DFT results

1. hexagonal Hf₄C₂AsS (space group P6̄m2), -0.5% uniaxial strain along [0001]: GGA-PBEsol DOS within ~0.2 eV of E_F 0.332 states/eV per atom, strain energy E_s 0.276 meV atom⁻¹, uniaxial stress (+ tensile, − compressive) -1.237 GPa
2. Ir, -3% biaxial strain in the (110) plane: rMS-RPBEl DOS within ~0.2 eV of E_F 0.829 states/eV per atom, Fermi velocity averaged over the Fermi surface 8.361 10⁵ m/s, strain energy E_s 72.83 meV atom⁻¹, mean in-plane stress σ_∥ (positive = tensile) -29.02 GPa
3. tetragonal Sc₂NbAs₃ (space group I4/mmm): LDA (VWN) DOS within ~0.2 eV of E_F 0.586 states/eV per atom
4. Ba4ZnCd (space group Cmmm), -4.5% biaxial strain in the (001) plane: rev-vdW-DF2 DOS within ~0.2 eV of E_F 1.009 states/eV per atom, strain energy E_s 20.14 meV atom⁻¹, mean in-plane stress σ_∥ (positive = tensile) -1.713 GPa
5. CaZn4 (space group I4/mmm), on the lattice of CaAl4: DFT-LDA DOS within ~0.2 eV of E_F 0.508 states/eV per atom
6. tetragonal SrRhGe₃ (space group I4mm), at 10 GPa: AM05 DOS within ~0.2 eV of E_F 0.316 states/eV per atom
7. monoclinic NbSnS₄ (space group C2/m), nanosheet, 1 layer: r2SCAN+D3(BJ) DOS within ~0.2 eV of E_F 0.445 states/eV per atom
8. monoclinic Ga₂Zn (space group C2/m): LDA (VWN) DOS within ~0.2 eV of E_F 0.354 states/eV per atom
9. cubic Ta₃Sn (space group Pm3̄n), -2% biaxial strain in the (110) plane: r²SCAN DOS within ~0.2 eV of E_F 0.951 states/eV per atom, strain energy E_s 9.947 meV atom⁻¹, mean in-plane stress σ_∥ (positive = tensile) -4.770 GPa
10. orthorhombic ordered ScP₀.₂₅Sb₀.₇₅ (space group Cmmm): GGA-PBEsol DOS within ~0.2 eV of E_F 0.200 states/eV per atom, Voigt–Reuss–Hill shear modulus 41.59 GPa, modulus of elasticity (Hill average) 106.1 GPa, VRH Poisson's ratio 0.276, v_L (polycrystal) 5.057 km s⁻¹, speed of sound (shear waves, polycrystal) 2.814 km s⁻¹
11. orthorhombic TiCuB (space group Cmcm), -2.25% biaxial strain in the (001) plane, other dimensions held: r2SCAN+D3(BJ) DOS within ~0.2 eV of E_F 0.313 states/eV per atom, strain energy E_s 16.80 meV atom⁻¹, mean in-plane stress σ_∥ (positive = tensile) -11.89 GPa
12. Hg2GeSiBi4 (space group I-4): GGA-PBEsol DOS within ~0.2 eV of E_F 0.175 states/eV per atom
13. monoclinic ordered Hf₀.₅Ti₀.₅SeTe (space group Pm): BEEF-vdW DOS within ~0.2 eV of E_F 0.325 states/eV per atom
14. monoclinic Ga₂Al₂N₃P (space group Cm): BLYP DOS within ~0.2 eV of E_F 0.031 states/eV per atom
15. Ta₂GaC MAX phase (space group P6₃/mmc), -1.2% biaxial strain in the (0001) plane: r2SCAN+rVV10 DOS within ~0.2 eV of E_F 0.337 states/eV per atom, strain energy E_s 4.115 meV atom⁻¹, mean in-plane stress σ_∥ (positive = tensile) -4.064 GPa
16. orthorhombic ordered HgGa₁.₅Al₀.₅In (space group Immm): OFR2 DOS within ~0.2 eV of E_F 0.336 states/eV per atom